We ran r²SCAN on ScMoO4 in C2/m, No. 12 and found that its total magnetic moment per formula unit is 0.00 μB.
We ran vdW-DF-cx on SeS in P3221 and found that its total magnetic moment per formula unit is 0.00 μB.
We ran GGA-PBEsol on CrPd2Ag6 in C2/m, No. 12 (remark: another spin order may be lower) and found that its total magnetic moment per formula unit is 3.97 μB.
We ran DFT-LDA on RbFeF3 in Pm-3m, No. 221 (remark: not the ground state) and found that its total magnetic moment per formula unit is 0.00 μB.
When YZr6N8 in Fm-3m, No. 225 is calculated with r²SCAN, the total magnetic moment per formula unit is 0.00 μB.
We ran r²SCAN on AgNbO3 in R3, No. 146 and found that its total magnetic moment per formula unit is 0.00 μB.
When NpCuPO in P4/nmm, No. 129 is calculated with r²SCAN (remark: other calculations of this phase find no net moment), the total magnetic moment per formula unit is 3.07 μB.
When LuWO5 in C2/c, No. 15 is calculated with r2SCAN+U (remark: the magnetic order is undecided), the total magnetic moment per formula unit is 1.00 μB.
We ran GGA-PBE on Cs2NiAs2 in Cmcm, No. 63 and found that its total magnetic moment per formula unit is 0.00 μB.
When ScPdSb in P63/mmc, No. 194 is calculated with r²SCAN, the total magnetic moment per formula unit is 0.00 μB.
We ran r2SCAN+rVV10 on Sc6Cu2Al in Immm, No. 71 (remark: the magnetic order is undecided) and found that its total magnetic moment per formula unit is 0.5 μB.
When PI4Br in R3m, No. 160 is calculated with r2SCAN+D4, the total magnetic moment per formula unit is 0.00 μB.
We ran GGA-PBEsol on MnHfCl6 in R-3 (remark: other calculations of this phase find no net moment) and found that its total magnetic moment per formula unit is 5.00 μB.
When BaAgGe3 in I4mm, No. 107 is calculated with r²SCAN, the total magnetic moment per formula unit is 0.00 μB.
We ran r2SCAN+rVV10 on chalcopyrite CuInSe2 in I-42d and found that its total magnetic moment per formula unit is 0.00 μB.
We ran r²SCAN on NiPt2Rh in P4/mmm, No. 123 and found that its total magnetic moment per formula unit is 1.82 μB.
We ran r2SCANh on Ca2LaTaO6 in Pc, No. 7 and found that its total magnetic moment per formula unit is 0.00 μB.
When Ca2OSe in Pmmn, No. 59 is calculated with r²SCAN, the total magnetic moment per formula unit is 0.00 μB.
When ScZr3 in Pm-3m, No. 221 is calculated with r²SCAN, the total magnetic moment per formula unit is 0.00 μB.
When Mg2OsRuO8 in P2 is calculated with r²SCAN (remark: another spin order may be lower), the total magnetic moment per formula unit is 1.98 μB.
We ran r²SCAN on Sc2S3 in C2/m and found that its total magnetic moment per formula unit is 0.00 μB.
When InHf2GeTe2 in P63/mmc, No. 194 is calculated with r2SCAN+rVV10, the total magnetic moment per formula unit is 0.00 μB.
When ZnHfN2 in Pna21, No. 33 is calculated with HSE, the total magnetic moment per formula unit is 0.00 μB.
We ran GGA-PBE on V3Ni2Ge3 in Cmcm, No. 63 and found that its total magnetic moment per formula unit is 0.00 μB.